Crystal, Space group, System, Theory, Remark, Average electron effective mass [m_e], lab value
cubic Sr3PbSe4, Pm-3m, -, DFT (PBEsol), -, 0.16, -
Sr3Zr2HfO9, P-3m1, -, revTPSS, -, 0.50, -
rock-salt BaS, -, -0.5% biaxial strain in the (001) plane, r2SCAN meta-GGA, doubtful, 0.44, -
Ruddlesden-Popper Sr2TiO4, -, "-3% biaxial strain in the (001) plane, other dimensions held", r2SCAN meta-GGA, doubtful, 0.60, -
tetragonal ordered Mg0.5Zn0.5O, P4/mmm, "+2.4% biaxial strain in the (001) plane, other dimensions held", AM05, -, 0.22, -
rhombohedral ordered In0.25Al0.75P, R3m, -, DFT-LDA, -, 0.33, -
CuAu-ordered Ga0.5Al0.5As, -, +1.6% uniaxial strain along [001], DFT (PBE), doubtful, 0.07, -
monoclinic Ba2Sn(BO3)2, C2/m, -, r2SCAN meta-GGA, -, 0.89, -
hexagonal LiSrSb, P63/mmc, -, r2SCAN+rVV10, -, 0.39, -
zinc-blende GaAs, F-43m, -, DFT (PBEsol), -, 0.03, "electron mass = 0.067 m_e (zinc blende, 0 K)"
trigonal In2ScN3, P-3m1, -, DFT-LDA, -, 0.16, -
tetragonal BaZnSnS4, I-4, -, r2SCAN meta-GGA, -, 0.53, -
tetragonal MgYLuO4, I4mm, -, DFT (PBE), -, 0.53, -
trigonal ordered In0.5Al0.5P, P3m1, -, DFT (PBEsol), -, 0.39, -
LiBiTi2O6, R3, -1.5% biaxial strain in the (0001) plane, DFT (PBEsol), -, 1.55, -
delafossite CuGaO2, -, "+3.6% uniaxial strain along [0001], other dimensions held", MS2, -, 0.43, -